When GeSb2SeTe3 in Imm2 is calculated with PBE, the unit-cell volume (Z = 2) is 456.2 Å³.
We ran HISS on SnGeO4 in P-421m and found that its unit-cell volume is 124.5 Å³ and its number of formula units Z is 2.
When Ta2TiB6 in R-3m is calculated with PET-OMAD-S (machine-learned potential), the unit-cell volume (hexagonal axes, Z = 3) is 237.6 Å³.
We ran PBEsol on Cr2MoCN2 in Amm2 and found that its unit-cell volume is 103.4 Å³ and its number of formula units Z is 2.
We ran r2SCAN+rVV10 on ZrNO4 in P-1 and found that its unit-cell volume (Z = 12) is 865.4 Å³ and its volume per atom is 12.02 Å³.
When CuGeAsS in R3m is calculated with r2SCAN+rVV10, the unit-cell volume (hexagonal axes, 12 atoms) is 237.6 Å³.
When LaAsTe in Pnma is calculated with r2SCAN, the unit-cell volume is 346.4 Å³ and the number of atoms in the cell is 12.
When Sc6Ag5Sn in Immm is calculated with r2SCAN+D3(BJ), the unit-cell volume is 479.1 Å³ and the number of atoms in the cell is 24.
We ran HISS on V6AlFeN2 in Amm2 and found that its unit-cell volume is 220.0 Å³ and its number of formula units Z is 2.
We ran r2SCAN on CuInGaO4 in P21/m and found that its unit-cell volume is 161.4 Å³ and its number of atoms in the cell is 14.
We ran r2SCAN on Pd6B in C2/c and found that its unit-cell volume (28 atoms) is 392.6 Å³.
We ran HSE06 on Ag5Sn in P-62m and found that its unit-cell volume (6 atoms) is 111.4 Å³.
We ran r2SCAN on Li2CoH7 in P42nm and found that its unit-cell volume is 136.4 Å³ and its number of atoms in the cell is 20.
We ran PBE on InBi in P4/nmm and found that its unit-cell volume (4 atoms) is 124.5 Å³.
We ran r2SCAN on TaWCoPb in I4/mmm and found that its unit-cell volume is 305.9 Å³ and its number of atoms in the cell is 16.
When MgCdZn2O4 in P1 is calculated with SevenNet-l3i5 (machine-learned potential), the unit-cell volume (8 atoms) is 107.4 Å³ and the volume per atom is 13.42 Å³.